crystal & space group & theory & result \\
\hline
C22H20N6O10Zn & P-1 & r2SCAN+rVV10 & V_zz(Zn) -5.52 ×10²¹ V/m²; EFG asymmetry parameter η at the Zn site 0.32; magnitude of the Zn quadrupole coupling constant 16.3 MHz; frequency of the uppermost Zn NQR line 4.79 MHz \\
SnAg2CaF8 & P2/m & r²SCAN & V_zz(Ag) 8.69 ×10²¹ V/m²; EFG asymmetry parameter η at the Ag site 0.19; V_zz(Ca) -4.59 ×10²¹ V/m²; EFG asymmetry parameter η at the Ca site 0.59; magnitude of the Ca quadrupole coupling constant 4.53 MHz; frequency of the uppermost Ca NQR line 0.935 MHz \\
Sn2NpNaI8 & P2/m & r2SCAN+U & V_zz(Na) 0.44 ×10²¹ V/m²; EFG asymmetry parameter η at the Na site 0.03; magnitude of the Na quadrupole coupling constant 1.11 MHz; frequency of the uppermost Na NQR line 0.555 MHz; V_zz(Sn) 3.39 ×10²¹ V/m²; EFG asymmetry parameter η at the Sn site 0.73 \\
BaCaC2O6 & C2/c & r²SCAN & V_zz(Ba) 1.24 ×10²¹ V/m²; EFG asymmetry parameter η at the Ba site 0.91; magnitude of the Ba quadrupole coupling constant 7.05 MHz; frequency of the uppermost Ba NQR line 3.98 MHz; V_zz(Ca) -2.13 ×10²¹ V/m²; EFG asymmetry parameter η at the Ca site 0.29 \\